First-principles data

r2SCAN+rVV10 gives Bi$_4$Pt (space group I4$_1$/a) a unscreened plasma energy of free electrons of 3.72 eV, a lowest plasmon of 14.88 eV, a plasmonic quality −ε1/ε2 at 633 nm of 0.33, a sunlight absorbed by an opaque piece of 33 %, a daylight through a 10 nm film of 18 % and a width of hyperbolic range of 0.00 eV.